Sr2InTaO6 [C2/m], In vacancy, in the growth that favours it most by r2SCAN with HSE06 band edges (remark: further charges may be stable) -> formation energy with the Fermi level at midgap 0.68 eV
BaGa2B2O7 [Cmcm] by r2SCAN meta-GGA -> energy above the convex hull 0.0 meV atom⁻¹, energy of cohesion 5.90 eV atom⁻¹, density 4.59 g cm⁻³